Crystal & Space group & Method & Remark & Result \\
\hline
orthorhombic TcIrGa$_{4}$ & F222 & r2SCAN & - & volume of the unit cell 343.0 Å³; number of formula units Z 4 \\
rhombohedral Tl$_{2}$MgO$_{2}$ & R$\bar{3}$m & r2SCAN+rVV10 & - & volume of the unit cell (hexagonal axes, Z = 3) 249.3 Å³ \\
cubic iron platinum (FePt) & Pm$\bar{3}$m & EAM (force field) & not the ground state & volume of the unit cell (Z = 1) 24.60 Å³ \\
triclinic C$_{16}$H$_{26}$N$_{2}$S$_{2}$ & P$\bar{1}$ & r2SCAN+rVV10 & - & volume of the unit cell 404.8 Å³; number of formula units Z 1 \\